Simulation summary

| formula | space group | case | theory | remark | lattice thermal conductivity along the a axis [W/m·K] | lattice thermal conductivity along [010] [W/m·K] | lattice thermal conductivity along [001] [W/m·K] |
|---|---|---|---|---|---|---|---|
| TiVN2 | P4/mmm, tetragonal | at 300 K | DFT-r2SCAN | metallic, and in good metals electrons carry most of the heat; the lattice part leaves out scattering by electrons, so may be too high | 35 | 35 | 38 |